## Co21W2B6 [Fm-3m]
r2SCAN results
remark: the crystal is unstable
energy given off on taking up solid S: 1.26 eV per S atom